DFT results

Compound & Space group & Theory & Remark & Net magnetic moment [μB per formula unit] \\
\hline
Ru$_3$Rh$_5$ & #25 & r2SCAN & - & 0.00 \\
cadmium dihydroxide & #8 & r²SCAN+D4 & - & 0.00 \\
Fe$_6$Ga$_2$B & #123 & r2SCAN & - & 14.18 \\
BaNiRh3O8 & R-3m & r²SCAN+U & the magnetic order is undecided & 0.00 \\
Rh5Co & P4/mmm & r2SCAN & doubtful & 0.00 \\
Mg2Pd3Ga2Sn2 & P3m1 & LDA & - & 0.00 \\
Pt2NiGa & P4/mmm & WC & - & 0.00 \\
Mn2AlSi & I4/mmm & SOGGA & other calculations of this phase find no net moment & 4.25 \\
Ir$_3$AsSe$_7$ & #146 & r²SCAN+rVV10 & - & 0.00 \\
KSrAs & P4/nmm & r²SCAN+rVV10 & - & 0.00 \\
Ta$_2$NbTeI$_7$ & #8 & HSE06+D3 & - & 0.00 \\
post-perovskite NaIrO$_3$ & - & r2SCAN & - & 0.00 \\
Sr$_2$PtN$_2$ & #139 & r²SCAN+rVV10 & - & 0.00 \\
KPd$_4$F$_4$ & #65 & r2SCAN & the magnetic order is undecided & 3.83 \\
La$_3$Ag$_2$ & #139 & r2SCAN & - & 0.00 \\
Cd$_4$FeOTe$_2$Se$_2$ & #5 & HSE06 & another spin order may be lower & 4.0 \\
Fe$_3$V$_2$O$_8$ & #64 & r2SCAN & - & 12.00 \\
B20 manganese silicide & #198 & r2SCAN & - & 2.0 \\
KAg$_2$ZrF$_8$ & #2 & r2SCAN & - & 0.00 \\
Ta$_{22}$TlGa$_5$SnC$_{16}$ & #160 & r2SCAN & - & 0.00 \\
Ir5Co & P-62m & PBEsol+SOC & not the ground state & 1.25 \\
NdTiGe & #129 & r2SCAN & 4f moments left out; the magnetic order is undecided & 1.64 \\
FeCo$_4$Mn & #191 & LDA & doubtful; another spin order may be lower & 3.38 \\
Co3(PO4)4 & P21/c & r²SCAN+U & - & 5.00 \\
PtAu7In2 & Cmmm & r2SCAN & - & 0.00 \\
ScFeIrRh & #216 & PBEsol+SOC & - & 4.39 \\
Sc7GaN7 & P4/nmm & r2SCAN & - & 0.00 \\
Pa$_2$Os$_3$Al$_9$ & #63 & r2SCAN & - & 0.00 \\
Ti$_2$ReIr$_2$CoAl$_2$ & #115 & r2SCAN & - & 0.49 \\
scheelite-type yttrium vanadate & #88 & r2SCAN & - & 0.00 \\
CuOF & #33 & LDA & - & 0.00 \\
Sr$_2$Ti$_2$O$_5$ & #12 & r²SCAN+U & - & 0.00 \\